According to DFT-r2SCAN, bismuth vanadium tetraoxide (Cmce, No. 64) has a computed minimum vertical gap between the valence and conduction bands of 1.94 eV.

According to DFT-r2SCAN, Mo4BeB3 (Pmm2, No. 25) has an interband contribution to ε_2 at 0.5 eV of 70, an interband contribution to ε_2 at 0.75 eV of 41, an interband contribution to ε_2 at 1 eV of 34, an interband contribution to ε_2 at 1.25 eV of 29, an interband contribution to ε_2 at 1.5 eV of 27 and an interband contribution to ε_2 at 2 eV of 18.

According to HSE06 + spin-orbit coupling, holes in Sr2Zn2Sb2O (P63/mmc) has a Seebeck coefficient (1e+18 cm⁻³ doping, 300 K) of 309 μV K⁻¹, a Seebeck coefficient (1e+19 cm⁻³ doping, 300 K) of 137 μV K⁻¹ and a Seebeck coefficient (1e+20 cm⁻³ doping, 300 K) of 44 μV K⁻¹.

At the DFT-r2SCAN level, HfZr3Cu2 (P4/mmm) shows a ħω_p of 3.59 eV, a Fermi velocity v_F (rms) of 3.36 ×10⁵ m/s, a resistivity–mean free path product (ρλ) of 13.9 ×10⁻¹⁶ Ω m², a minimum unscreened plasma frequency of 3.12 eV, a largest principal plasma frequency of 3.80 eV and a resistivity–mean free path product along the best axis of 12.0 ×10⁻¹⁶ Ω m².

According to DFT-r2SCAN, a random mixed crystal of In0.25Sc0.75NbO4 (P2/c, No. 13) has a mixing enthalpy of 1.9 meV/atom, a regular solution parameter Ω of 0.060 eV per shared site, a ρ_calc of 5.16 g cm⁻³ and an excess volume relative to Vegard's law of 0.0 %.

According to EAM (force field), Fe2Co3Pt (P-3m1, No. 164) (uniaxially strained by +1.2% along [0001]) has a ΔE vs. the undeformed cell of 1.550 meV/atom and a tension-positive uniaxial stress of 3.555 GPa.

According to DFT-r2SCAN, indium titanate (Pnma, No. 62) (temperature: 300 K) has a frequency ω at which the normalized cumulative κ_L reaches 50% of 60 cm⁻¹ and a frequency ω at which the normalized cumulative κ_L reaches 90% of 196 cm⁻¹.

According to r²SCAN+rVV10, a trigonal Ta2N(11-2-1)/tetragonal CdSnAs2(110) stack has a shortest interatomic distance across the interface of 2.54 Å and an interface dipole potential of -0.14 eV.

At the r²SCAN+rVV10 level, Ag2MgSnTe4 (I-42m) shows an isochoric specific heat capacity (298 K) of 0.222 J/g·K.

At the r²SCAN + spin-orbit coupling level, FeZr3F15 (R-3c, No. 167) shows a spin magnetization of 0.26 T.

At the DFT-r2SCAN level, TiNbB4 (P6/mmm) (remark: metallic, and in good metals electrons carry most of the heat) shows an electronic part of the thermal conductivity at 300 K derived from the electrical resistivity via the W–F law of 120 W/(m·K), a B/G of 1.12, a v_l of 10.3 km/s, a transverse acoustic velocity of 6.58 km/s, a Debye velocity of 7.23 km/s, a characteristic Debye temperature Θ of 1040 K and a minimum phonon thermal conductivity of 3.0 W/(m·K).

At the r²SCAN+rVV10 level, Ba4PdSI2 (P2/m) shows a ħω_p of 1.59 eV, a Fermi velocity v_F (rms) of 2.75 ×10⁵ m/s, a resistivity–mean free path product (ρλ) of 58.3 ×10⁻¹⁶ Ω m², a minimum unscreened plasma frequency of 0.95 eV, a largest principal plasma frequency of 2.25 eV and a resistivity–mean free path product along the best axis of 31.7 ×10⁻¹⁶ Ω m².